Computed values

Compound; Symmetry; Theory; Result
Y8GeSi3Te4; No. 166; r2SCAN+rVV10; "ħω_p (intraband, unscreened) 1.87 eV; minimum Drude plasma frequency over polarization directions 1.70 eV; energy of the lowest plasmon mode 15.26 eV; solar absorptance of an opaque sample 61 %; daylight transmittance of a 10 nm film 41 %; spectral extent of optical hyperbolicity 0.00 eV"
In7Bi3; Cmmm; r2SCAN+rVV10; "ħω_p (intraband, unscreened) 6.20 eV; minimum Drude plasma frequency over polarization directions 5.38 eV; energy of the lowest plasmon mode 11.51 eV; Q_LSP (−ε′/ε″) at 633 nm 1.6; solar absorptance of an opaque sample 16 %; daylight transmittance of a 10 nm film 16 %"
Ag8Zn4In; No. 12; r²SCAN; "ħω_p (intraband, unscreened) 7.60 eV; minimum Drude plasma frequency over polarization directions 7.07 eV; energy of the lowest plasmon mode 8.49 eV; Q_LSP (−ε′/ε″) at 633 nm 1.3; solar absorptance of an opaque sample 18 %; daylight transmittance of a 10 nm film 29 %"
Rh5Ir; No. 38; r²SCAN; "ħω_p (intraband, unscreened) 7.33 eV; minimum Drude plasma frequency over polarization directions 6.59 eV; energy of the lowest plasmon mode 9.19 eV; Q_LSP (−ε′/ε″) at 633 nm 0.61; solar absorptance of an opaque sample 21 %; daylight transmittance of a 10 nm film 9 %"
Ca2Cu4GeSi3; No. 115; r²SCAN; "ħω_p (intraband, unscreened) 6.10 eV; minimum Drude plasma frequency over polarization directions 5.55 eV; energy of the lowest plasmon mode 14.76 eV; Q_LSP (−ε′/ε″) at 633 nm 0.94; solar absorptance of an opaque sample 35 %; daylight transmittance of a 10 nm film 46 %"
Y3Ni4Ga4; No. 217; r²SCAN; "ħω_p (intraband, unscreened) 2.93 eV; energy of the lowest plasmon mode 13.98 eV; Q_LSP (−ε′/ε″) at 633 nm 0.15; solar absorptance of an opaque sample 46 %; daylight transmittance of a 10 nm film 29 %; mean ε2 over 800–2500 nm (interband only, no Drude term) 34"
Cu2PdSe3; C2/m; r²SCAN; "ħω_p (intraband, unscreened) 2.79 eV; minimum Drude plasma frequency over polarization directions 2.21 eV; energy of the lowest plasmon mode 17.85 eV; Q_LSP (−ε′/ε″) at 633 nm 0.50; solar absorptance of an opaque sample 45 %; daylight transmittance of a 10 nm film 47 %"
Ti4InGaN2; P-6m2; r²SCAN; "ħω_p (intraband, unscreened) 3.26 eV; minimum Drude plasma frequency over polarization directions 2.48 eV; energy of the lowest plasmon mode 14.77 eV; solar absorptance of an opaque sample 46 %; daylight transmittance of a 10 nm film 20 %; spectral extent of optical hyperbolicity 0.00 eV"
BaMg6Si2; No. 123; r²SCAN; "ħω_p (intraband, unscreened) 4.53 eV; minimum Drude plasma frequency over polarization directions 4.20 eV; energy of the lowest plasmon mode 11.60 eV; Q_LSP (−ε′/ε″) at 633 nm 0.30; solar absorptance of an opaque sample 36 %; daylight transmittance of a 10 nm film 17 %"
Sc5IrPt4; P4/mmm; r²SCAN; "ħω_p (intraband, unscreened) 6.29 eV; minimum Drude plasma frequency over polarization directions 5.60 eV; energy of the lowest plasmon mode 12.18 eV; Q_LSP (−ε′/ε″) at 633 nm 0.98; solar absorptance of an opaque sample 35 %; daylight transmittance of a 10 nm film 54 %"
La2RhAu3Sn4; P-4m2; r²SCAN; "ħω_p (intraband, unscreened) 4.20 eV; minimum Drude plasma frequency over polarization directions 3.47 eV; energy of the lowest plasmon mode 11.99 eV; Q_LSP (−ε′/ε″) at 633 nm 0.08; solar absorptance of an opaque sample 42 %; daylight transmittance of a 10 nm film 27 %"
Sc5P4O; No. 79; r²SCAN; "ħω_p (intraband, unscreened) 3.19 eV; minimum Drude plasma frequency over polarization directions 2.94 eV; energy of the lowest plasmon mode 1.00 eV; width Δ(ħω) of the transparency band above the plasmon 0.00 eV; solar absorptance of an opaque sample 61 %; daylight transmittance of a 10 nm film 38 %"
L12 CrPt3; Pm-3m; r²SCAN; "ħω_p (intraband, unscreened) 4.08 eV; Q_LSP (−ε′/ε″) at 633 nm 0.52; solar absorptance of an opaque sample 29 %; daylight transmittance of a 10 nm film 17 %; mean ε2 over 800–2500 nm (interband only, no Drude term) 74"
PdPtCu2; No. 123; r²SCAN; "ħω_p (intraband, unscreened) 6.65 eV; Q_LSP (−ε′/ε″) at 633 nm 0.54; solar absorptance of an opaque sample 31 %; daylight transmittance of a 10 nm film 26 %; spectral extent of optical hyperbolicity 0.00 eV; mean ε2 over 800–2500 nm (interband only, no Drude term) 31"
Sr2Pd4AgBi3; P-4m2; r2SCAN+rVV10; "ħω_p (intraband, unscreened) 4.01 eV; minimum Drude plasma frequency over polarization directions 2.80 eV; energy of the lowest plasmon mode 10.96 eV; Q_LSP (−ε′/ε″) at 633 nm 0.26; solar absorptance of an opaque sample 45 %; daylight transmittance of a 10 nm film 41 %"
PtCrO4; No. 109; r²SCAN; "ħω_p (intraband, unscreened) 2.16 eV; energy of the lowest plasmon mode 10.22 eV; solar absorptance of an opaque sample 74 %; daylight transmittance of a 10 nm film 63 %; spectral extent of optical hyperbolicity 0.00 eV; mean ε2 over 800–2500 nm (interband only, no Drude term) 3.6"
BaPd2PtAs2; No. 139; r²SCAN; "ħω_p (intraband, unscreened) 4.57 eV; minimum Drude plasma frequency over polarization directions 3.67 eV; energy of the lowest plasmon mode 10.54 eV; solar absorptance of an opaque sample 52 %; daylight transmittance of a 10 nm film 50 %; spectral extent of optical hyperbolicity 0.00 eV"
Pd3AgGa2; No. 123; r²SCAN; "ħω_p (intraband, unscreened) 6.73 eV; minimum Drude plasma frequency over polarization directions 6.49 eV; energy of the lowest plasmon mode 11.73 eV; Q_LSP (−ε′/ε″) at 633 nm 0.72; solar absorptance of an opaque sample 32 %; daylight transmittance of a 10 nm film 37 %"
Ba2Zn3Ge; No. 69; r²SCAN; "ħω_p (intraband, unscreened) 2.35 eV; minimum Drude plasma frequency over polarization directions 1.82 eV; energy of the lowest plasmon mode 10.09 eV; Q_LSP (−ε′/ε″) at 633 nm 0.44; solar absorptance of an opaque sample 47 %; daylight transmittance of a 10 nm film 45 %"
La8As4PS3; R-3m; r2SCAN+rVV10; "ħω_p (intraband, unscreened) 3.87 eV; energy of the lowest plasmon mode 1.30 eV; width Δ(ħω) of the transparency band above the plasmon 0.40 eV; solar absorptance of an opaque sample 62 %; daylight transmittance of a 10 nm film 56 %; spectral extent of optical hyperbolicity 0.00 eV"
MoPd3; Pmmn; r²SCAN; "ħω_p (intraband, unscreened) 4.33 eV; minimum Drude plasma frequency over polarization directions 2.72 eV; energy of the lowest plasmon mode 9.09 eV; solar absorptance of an opaque sample 34 %; daylight transmittance of a 10 nm film 9 %; spectral extent of optical hyperbolicity 0.00 eV"
TiTa2Rh5; No. 55; r²SCAN; "ħω_p (intraband, unscreened) 2.39 eV; minimum Drude plasma frequency over polarization directions 2.10 eV; energy of the lowest plasmon mode 23.46 eV; solar absorptance of an opaque sample 44 %; daylight transmittance of a 10 nm film 17 %; spectral extent of optical hyperbolicity 0.00 eV"
Ca2Ir3PtSi4; No. 115; r²SCAN; "ħω_p (intraband, unscreened) 3.93 eV; minimum Drude plasma frequency over polarization directions 2.42 eV; energy of the lowest plasmon mode 18.60 eV; Q_LSP (−ε′/ε″) at 633 nm 0.63; solar absorptance of an opaque sample 38 %; daylight transmittance of a 10 nm film 36 %"
La2Ni3Ga6; P-62m; r²SCAN; "ħω_p (intraband, unscreened) 3.45 eV; minimum Drude plasma frequency over polarization directions 2.89 eV; energy of the lowest plasmon mode 13.48 eV; Q_LSP (−ε′/ε″) at 633 nm 0.49; solar absorptance of an opaque sample 38 %; daylight transmittance of a 10 nm film 35 %"
Y3Ga12Al; P4/mmm; r²SCAN; "ħω_p (intraband, unscreened) 5.41 eV; minimum Drude plasma frequency over polarization directions 4.20 eV; energy of the lowest plasmon mode 14.13 eV; Q_LSP (−ε′/ε″) at 633 nm 0.85; solar absorptance of an opaque sample 22 %; daylight transmittance of a 10 nm film 11 %"
Ag2Al; P21/m; r²SCAN; "ħω_p (intraband, unscreened) 6.76 eV; minimum Drude plasma frequency over polarization directions 6.66 eV; energy of the lowest plasmon mode 9.70 eV; Q_LSP (−ε′/ε″) at 633 nm 0.66; solar absorptance of an opaque sample 26 %; daylight transmittance of a 10 nm film 23 %"
Sc2MoFe3; No. 194; r²SCAN; "ħω_p (intraband, unscreened) 2.68 eV; minimum Drude plasma frequency over polarization directions 2.15 eV; energy of the lowest plasmon mode 9.58 eV; Q_LSP (−ε′/ε″) at 633 nm 0.11; solar absorptance of an opaque sample 40 %; daylight transmittance of a 10 nm film 22 %"
Ti2Pd3Ag; No. 123; r²SCAN; "ħω_p (intraband, unscreened) 4.02 eV; minimum Drude plasma frequency over polarization directions 3.60 eV; energy of the lowest plasmon mode 9.83 eV; Q_LSP (−ε′/ε″) at 633 nm 0.01; solar absorptance of an opaque sample 43 %; daylight transmittance of a 10 nm film 33 %"
FeRuAl2; No. 123; r²SCAN; "ħω_p (intraband, unscreened) 3.35 eV; energy of the lowest plasmon mode 20.99 eV; Q_LSP (−ε′/ε″) at 633 nm 0.22; solar absorptance of an opaque sample 41 %; daylight transmittance of a 10 nm film 27 %; mean ε2 over 800–2500 nm (interband only, no Drude term) 37"
Sr3Au3Zn2; No. 63; r²SCAN; "ħω_p (intraband, unscreened) 3.24 eV; minimum Drude plasma frequency over polarization directions 2.50 eV; energy of the lowest plasmon mode 3.97 eV; width Δ(ħω) of the transparency band above the plasmon 0.00 eV; Q_LSP (−ε′/ε″) at 633 nm 0.54; solar absorptance of an opaque sample 35 %"
La3NiAl3Sn2; P-62m; r²SCAN; "ħω_p (intraband, unscreened) 2.82 eV; minimum Drude plasma frequency over polarization directions 2.54 eV; energy of the lowest plasmon mode 13.07 eV; solar absorptance of an opaque sample 47 %; daylight transmittance of a 10 nm film 23 %; spectral extent of optical hyperbolicity 0.00 eV"
Cu2Sb2S5; C2/m; r2SCAN+rVV10; "ħω_p (intraband, unscreened) 2.42 eV; minimum Drude plasma frequency over polarization directions 1.64 eV; energy of the lowest plasmon mode 18.64 eV; solar absorptance of an opaque sample 65 %; daylight transmittance of a 10 nm film 51 %; spectral extent of optical hyperbolicity 0.00 eV"